trisodium orthovanadate (space group Pmn2₁)
functional: HSE
computed band gap: 5.75 eV

NaAgBr₂ (space group P4/mmm)
functional: GGA-PBE
computed band gap: 1.01 eV

CaTi₃Bi₄ (space group Fmmm)
functional: r²SCAN
computed band gap: 0.00 eV

HfWO₅ (space group Pmma)
functional: WC
remark: doubtful: the gap is so narrow that the bands may be crossed or inverted
computed band gap: 0.09 eV